r2SCAN predicts that tetragonal MgNNi2Pd (space group P4/mmm) has a CIE L* of 73, an a* of 4, a CIELAB b* of 2 and a chroma C* of 4.